Computed values

Task: estimate the r2SCAN result for AsPdTe [P2$_1$3, #198].
Answer: bulk modulus K 96 GPa

Q: What does r2SCAN give for a Cd-on-In substitution ($\mathrm{Cd_{In}}$) (site 2 of 2) in AlAs$_6$Ga$_2$In$_3$ [P2, #3] (1 in 6)?
A: The lattice parameter a is 5.818 angstrom, the b is 5.953 angstrom, the c-axis length is 9.303 angstrom, the mean distance between the dopant and its 4 nearest neighbours is 2.614 angstrom and the change in cell volume per atom is -0.226 %.

Q: What does r2SCAN+U give for AgMnPO4 [P-1]?
A: The electron effective mass m$_e$* (17° off the b-axis) is 0.44 m₀, the conduction-band effective mass at 17° from the normal to the (001) plane is 0.60 m₀ and the effective electron mass at 12° to the a direction is 0.63 m₀.

Task: estimate the r2SCAN result for AgAlAu$_4$Zn$_2$ [R$\bar{3}$m, #166].
Answer: Ag 4d partial density of states at the Fermi level per eV per Ag atom 0.041, Au 5d partial density of states at the Fermi level per eV per Au atom 0.064, Zn 3d partial density of states at the Fermi level per eV per Zn atom 0.005 and Al 3p partial density of states at the Fermi level per eV per Al atom 0.32